## amorphous Hf17.1Nb14O69
r²SCAN+rVV10 results
remark: a learned potential made the glass
mass density: 6.983 g/cc
Young's modulus (Y): 119.143 GPa
mean coordination of the cations: 6.194
avg. bond length: 2.056 angstrom
ΔEf: -3.302 eV atom⁻¹

## CsCoRhS3 (P21/m)
r2SCAN results
electron effective mass in a direction tilted 3 degrees from the c axis: 2.2 m₀
conduction-band effective mass along b: 6.2 m₀
CB effective mass me* at 3° from the a* direction: 18 m₀

## MgPt2Ga (P4/mmm)
r2SCAN results
ρ(300 K): 4.7 μΩ-cm

## K3LiMo2O8 (P-3m1)
r2SCAN results
formation energy: -2.27 eV atom⁻¹

## amorphous AsSbTeS (atomic ratio As:Sb:Te:S = 5:25:45:25)
r²SCAN+rVV10 results
remark: a learned potential made the glass; this method failed its lab check; its conductivities tend to be low
thermal conductivity at 100 K from Allen-Feldman theory: 0.142 W/mK
thermal conductivity at 150 K from Allen-Feldman theory: 0.148 W/mK
thermal conductivity at 200 K from Allen-Feldman theory: 0.151 W/mK
thermal conductivity at 250 K from Allen-Feldman theory: 0.152 W/mK
thermal conductivity at 400 K from Allen-Feldman theory: 0.153 W/mK
thermal conductivity at 500 K from Allen-Feldman theory: 0.154 W/mK

## Ba2AgAu4Sb3 (P-4m2)
HSE06 results
calculated energy band gap: 0.00 eV

## Cu2CrSe4 (P-42m)
r²SCAN+rVV10 results
∂Eg/∂p: 12.0 meV/GPa
calculated band gap volume deformation potential: -0.31 eV
calculated logarithmic volume derivative of the minimum direct bandgap: 0.22 eV
bulk modulus −V(∂P/∂V): 26.1 GPa

## Na2Mg5Si4O14 (P-1)
r²SCAN+U results
lattice thermal conductivity along the a axis at room temperature from the Boltzmann transport equation with r2SCAN+U: 3.40 W/mK
r2SCAN+U phonon thermal conductivity in the b direction at room temperature from the Boltzmann transport equation: 2.75 W/mK
phonon thermal conductivity in the c direction at room temperature from the BTE with r2SCAN+U force constants: 2.84 W/mK
largest principal value of the r2SCAN+U BTE lattice thermal conductivity tensor at room temperature: 4.10 W/mK
thermal-conductivity-weighted median phonon mean free path Λ50 at room temperature (Boltzmann transport, r2SCAN with Hubbard U): 10.5 nm
r2SCAN+U BTE mean phonon thermal conductivity at room temperature neglecting phonon-isotope scattering: 3.33 W/mK